{"formula": "cubic TiN(100)/orthorhombic CuSbS2(001)", "xc": "r2SCAN+rVV10 with HSE06 band edges", "remark": "this method failed a lab check: a barrier's change between two metals on one substrate", "Schottky barrier height for electrons [eV]": 0.38, "Schottky barrier height for holes [eV]": 1.26}
{"formula": "Pnma K2SO4(001) on Fddd Sc2Se3(001)", "xc": "r2SCAN+rVV10", "ideal work of separation [J m⁻²]": 0.43, "minimum interfacial distance [Å]": 2.06, "interface dipole barrier [eV]": -1.69}